DFT results

Compound; Symmetry; Theory; Result
LaNiPd; P-6m2; r²SCAN; "bare intraband plasma frequency ħω_p 3.15 eV; lowest plasmon excitation energy 8.95 eV; solar-weighted absorptance of an optically thick sample 44 %; T_lum (film thickness 10 nm) 21 %; spectral extent of optical hyperbolicity 0.00 eV; average interband ε₂ between 800 and 2500 nm 28"
Zr2CuAg; Pmma; r²SCAN; "bare intraband plasma frequency ħω_p 4.58 eV; lowest unscreened intraband plasma energy over electric-field directions 4.25 eV; lowest plasmon excitation energy 13.67 eV; solar-weighted absorptance of an optically thick sample 43 %; T_lum (film thickness 10 nm) 16 %; spectral extent of optical hyperbolicity 0.00 eV"
Zr2Ni4InAl; P-3m1; r²SCAN; "bare intraband plasma frequency ħω_p 4.34 eV; lowest unscreened intraband plasma energy over electric-field directions 3.85 eV; lowest plasmon excitation energy 14.22 eV; solar-weighted absorptance of an optically thick sample 48 %; T_lum (film thickness 10 nm) 27 %; spectral extent of optical hyperbolicity 0.00 eV"
La4InSnN; Cmcm; r²SCAN; "bare intraband plasma frequency ħω_p 1.46 eV; lowest unscreened intraband plasma energy over electric-field directions 1.37 eV; lowest plasmon excitation energy 11.26 eV; solar-weighted absorptance of an optically thick sample 53 %; T_lum (film thickness 10 nm) 37 %; spectral extent of optical hyperbolicity 0.00 eV"
BaSrAuZn; Amm2; r²SCAN; "bare intraband plasma frequency ħω_p 3.32 eV; lowest unscreened intraband plasma energy over electric-field directions 2.26 eV; lowest plasmon excitation energy 7.55 eV; Q_LSP (−ε′/ε″) at 633 nm 0.88; solar-weighted absorptance of an optically thick sample 37 %; T_lum (film thickness 10 nm) 49 %"
TiNbTe4; C2/m; r2SCAN+rVV10; "bare intraband plasma frequency ħω_p 3.29 eV; lowest unscreened intraband plasma energy over electric-field directions 1.64 eV; lowest plasmon excitation energy 17.93 eV; solar-weighted absorptance of an optically thick sample 56 %; T_lum (film thickness 10 nm) 46 %; spectral extent of optical hyperbolicity 0.00 eV"
Ba2Ir3PtSn4; P-4m2; r²SCAN; "bare intraband plasma frequency ħω_p 3.69 eV; lowest unscreened intraband plasma energy over electric-field directions 1.77 eV; lowest plasmon excitation energy 11.84 eV; Q_LSP (−ε′/ε″) at 633 nm 0.26; solar-weighted absorptance of an optically thick sample 40 %; T_lum (film thickness 10 nm) 35 %"
SrPdGaAl; R3m; r²SCAN; "bare intraband plasma frequency ħω_p 4.93 eV; lowest unscreened intraband plasma energy over electric-field directions 2.70 eV; lowest plasmon excitation energy 12.52 eV; Q_LSP (−ε′/ε″) at 633 nm 0.85; solar-weighted absorptance of an optically thick sample 43 %"
Mg3In4Bi; C2/m; r²SCAN; "bare intraband plasma frequency ħω_p 7.20 eV; lowest unscreened intraband plasma energy over electric-field directions 5.62 eV; lowest plasmon excitation energy 11.56 eV; Q_LSP (−ε′/ε″) at 633 nm 1.6; solar-weighted absorptance of an optically thick sample 16 %; T_lum (film thickness 10 nm) 15 %"
Y4NiAu3; Pmm2; r²SCAN; "bare intraband plasma frequency ħω_p 3.81 eV; lowest unscreened intraband plasma energy over electric-field directions 2.73 eV; lowest plasmon excitation energy 12.44 eV; Q_LSP (−ε′/ε″) at 633 nm 0.40; solar-weighted absorptance of an optically thick sample 38 %; T_lum (film thickness 10 nm) 32 %"
DyRu4B4; I41/acd; r²SCAN; "bare intraband plasma frequency ħω_p 2.22 eV; lowest unscreened intraband plasma energy over electric-field directions 1.81 eV; lowest plasmon excitation energy 22.70 eV; solar-weighted absorptance of an optically thick sample 44 %; T_lum (film thickness 10 nm) 17 %; spectral extent of optical hyperbolicity 0.00 eV"
BaLaAg4; Pmmm; r²SCAN; "bare intraband plasma frequency ħω_p 4.03 eV; lowest unscreened intraband plasma energy over electric-field directions 3.34 eV; lowest plasmon excitation energy 8.80 eV; Q_LSP (−ε′/ε″) at 633 nm 0.71; solar-weighted absorptance of an optically thick sample 38 %; T_lum (film thickness 10 nm) 43 %"
Sr3Cu2In7; R-3m; r²SCAN; "bare intraband plasma frequency ħω_p 5.00 eV; lowest unscreened intraband plasma energy over electric-field directions 4.25 eV; lowest plasmon excitation energy 11.22 eV; Q_LSP (−ε′/ε″) at 633 nm 0.66; solar-weighted absorptance of an optically thick sample 31 %; T_lum (film thickness 10 nm) 26 %"
Ta2V3Mn; P63/mmc; r²SCAN; "bare intraband plasma frequency ħω_p 3.21 eV; lowest unscreened intraband plasma energy over electric-field directions 3.14 eV; lowest plasmon excitation energy 9.92 eV; solar-weighted absorptance of an optically thick sample 39 %; T_lum (film thickness 10 nm) 11 %; spectral extent of optical hyperbolicity 0.00 eV"
ScSb2; Pnma; r²SCAN; "bare intraband plasma frequency ħω_p 3.46 eV; lowest unscreened intraband plasma energy over electric-field directions 2.31 eV; lowest plasmon excitation energy 15.79 eV; solar-weighted absorptance of an optically thick sample 44 %; T_lum (film thickness 10 nm) 15 %; spectral extent of optical hyperbolicity 0.00 eV"
Ag3SiS4; Pmn21; r²SCAN; "bare intraband plasma frequency ħω_p 1.70 eV; lowest unscreened intraband plasma energy over electric-field directions 1.17 eV; lowest plasmon excitation energy 15.83 eV; solar-weighted absorptance of an optically thick sample 78 %; T_lum (film thickness 10 nm) 90 %; spectral extent of optical hyperbolicity 0.00 eV"
La3NiPt2ZnSn2; Amm2; r²SCAN; "bare intraband plasma frequency ħω_p 3.02 eV; lowest unscreened intraband plasma energy over electric-field directions 2.59 eV; lowest plasmon excitation energy 13.30 eV; Q_LSP (−ε′/ε″) at 633 nm 0.13; solar-weighted absorptance of an optically thick sample 45 %; T_lum (film thickness 10 nm) 29 %"
C14 Laves phase ErTc2; -; r²SCAN; "bare intraband plasma frequency ħω_p 4.12 eV; lowest unscreened intraband plasma energy over electric-field directions 4.06 eV; lowest plasmon excitation energy 10.33 eV; Q_LSP (−ε′/ε″) at 633 nm 0.29; solar-weighted absorptance of an optically thick sample 33 %; T_lum (film thickness 10 nm) 16 %"
ScCoSb; F-43m; r²SCAN; "bare intraband plasma frequency ħω_p 3.01 eV; lowest plasmon excitation energy 15.56 eV; solar-weighted absorptance of an optically thick sample 58 %; T_lum (film thickness 10 nm) 35 %; average interband ε₂ between 800 and 2500 nm 13"
TaNi2Ir; Amm2; r²SCAN; "bare intraband plasma frequency ħω_p 2.19 eV; lowest unscreened intraband plasma energy over electric-field directions 1.72 eV; lowest plasmon excitation energy 15.36 eV; solar-weighted absorptance of an optically thick sample 41 %; T_lum (film thickness 10 nm) 13 %; spectral extent of optical hyperbolicity 0.00 eV"
Ta3Mo4; R-3m; r²SCAN; "bare intraband plasma frequency ħω_p 6.52 eV; lowest unscreened intraband plasma energy over electric-field directions 5.96 eV; lowest plasmon excitation energy 10.96 eV; Q_LSP (−ε′/ε″) at 633 nm 0.06; solar-weighted absorptance of an optically thick sample 35 %; T_lum (film thickness 10 nm) 17 %"
ordered Mg0.5Zn0.5Pd; P4/mmm; r²SCAN; "bare intraband plasma frequency ħω_p 6.98 eV; lowest unscreened intraband plasma energy over electric-field directions 6.19 eV; Q_LSP (−ε′/ε″) at 633 nm 0.75; solar-weighted absorptance of an optically thick sample 31 %; T_lum (film thickness 10 nm) 38 %; spectral extent of optical hyperbolicity 0.00 eV"
MgRhIr2; Imma; r²SCAN; "bare intraband plasma frequency ħω_p 6.56 eV; lowest unscreened intraband plasma energy over electric-field directions 5.77 eV; Q_LSP (−ε′/ε″) at 633 nm 0.85; solar-weighted absorptance of an optically thick sample 24 %; T_lum (film thickness 10 nm) 17 %; spectral extent of optical hyperbolicity 0.00 eV"
Nb2NiS6; C2/m; r2SCAN+rVV10; "bare intraband plasma frequency ħω_p 1.85 eV; lowest unscreened intraband plasma energy over electric-field directions 0.23 eV; lowest plasmon excitation energy 21.52 eV; solar-weighted absorptance of an optically thick sample 65 %; T_lum (film thickness 10 nm) 40 %; spectral extent of optical hyperbolicity 0.24 eV"
Sc5Cu2Te; I4/mcm; r²SCAN; "bare intraband plasma frequency ħω_p 1.52 eV; lowest unscreened intraband plasma energy over electric-field directions 0.98 eV; lowest plasmon excitation energy 14.39 eV; Q_LSP (−ε′/ε″) at 633 nm 0.07; solar-weighted absorptance of an optically thick sample 46 %; T_lum (film thickness 10 nm) 34 %"
SnBiP2; R-3m; r²SCAN; "bare intraband plasma frequency ħω_p 6.84 eV; lowest unscreened intraband plasma energy over electric-field directions 6.63 eV; lowest plasmon excitation energy 16.70 eV; interband absorption onset energy 0.49 eV; Q_LSP (−ε′/ε″) at 633 nm 0.54; solar-weighted absorptance of an optically thick sample 24 %"
La2TiIr4Ge3; P-4m2; r²SCAN; "bare intraband plasma frequency ħω_p 2.77 eV; lowest unscreened intraband plasma energy over electric-field directions 1.76 eV; lowest plasmon excitation energy 15.45 eV; solar-weighted absorptance of an optically thick sample 50 %; T_lum (film thickness 10 nm) 25 %; spectral extent of optical hyperbolicity 0.00 eV"
WMo; Cmmm; r²SCAN; "bare intraband plasma frequency ħω_p 7.94 eV; lowest unscreened intraband plasma energy over electric-field directions 7.88 eV; lowest plasmon excitation energy 10.78 eV; solar-weighted absorptance of an optically thick sample 36 %; T_lum (film thickness 10 nm) 15 %; spectral extent of optical hyperbolicity 0.00 eV"
Nb2VSi2; P4/mbm; r²SCAN; "bare intraband plasma frequency ħω_p 2.84 eV; lowest plasmon excitation energy 20.20 eV; solar-weighted absorptance of an optically thick sample 43 %; T_lum (film thickness 10 nm) 22 %; spectral extent of optical hyperbolicity 0.00 eV; average interband ε₂ between 800 and 2500 nm 45"
Ti6GeTe2; P-62m; r²SCAN; "bare intraband plasma frequency ħω_p 1.58 eV; lowest unscreened intraband plasma energy over electric-field directions 1.36 eV; lowest plasmon excitation energy 18.42 eV; Q_LSP (−ε′/ε″) at 633 nm 0.13; solar-weighted absorptance of an optically thick sample 43 %; T_lum (film thickness 10 nm) 24 %"
YCu3Si2; C2/m; r²SCAN; "bare intraband plasma frequency ħω_p 4.17 eV; lowest unscreened intraband plasma energy over electric-field directions 3.50 eV; lowest plasmon excitation energy 16.14 eV; Q_LSP (−ε′/ε″) at 633 nm 0.02; solar-weighted absorptance of an optically thick sample 43 %; T_lum (film thickness 10 nm) 35 %"
La3Ir2; P-3m1; r²SCAN; "bare intraband plasma frequency ħω_p 3.83 eV; lowest unscreened intraband plasma energy over electric-field directions 3.61 eV; lowest plasmon excitation energy 11.64 eV; solar-weighted absorptance of an optically thick sample 49 %; T_lum (film thickness 10 nm) 26 %; spectral extent of optical hyperbolicity 0.00 eV"